| crystal | space group | method | result |
|---|---|---|---|
| tetragonal SnPbS$_2$ | P4/mmm, no. 123 | MACE-MPA-0 (machine-learned potential) | volume of the unit cell 104.6 Å³; number of atoms in the cell 4 |
| monoclinic Ta$_2$WO$_8$ | Cm, no. 8 | GGA-PBEsol | volume of the unit cell 303.5 Å³; number of formula units Z 2 |
| cubic MnIn$_{12}$ | Im$\bar{3}$, no. 204 | r²SCAN | volume of the unit cell 652.3 Å³; number of atoms in the cell 26; volume per atom 25.09 Å³ |
| monoclinic CoPS$_3$ | C2/m, no. 12 | rev-vdW-DF2 | volume of the unit cell 345.9 Å³; number of atoms in the cell 20; volume per atom 17.29 Å³ |
| Li2Ti3Ag5 | P4/nmm | r²SCAN | volume of the unit cell 344.6 Å³; number of formula units Z 2 |
| monoclinic LaV$_3$O$_9$ | P2$_1$/m, no. 11 | r²SCAN | volume of the unit cell 345.3 Å³; number of atoms in the cell 26 |
| tetragonal BaYNO | P4/mmm, no. 123 | TM | volume of the unit cell 71.85 Å³; number of formula units Z 1 |
| trigonal LaCuSeSO$_8$ | P3m1, no. 156 | GGA-PBEsol | volume of the unit cell (Z = 1) 169.2 Å³ |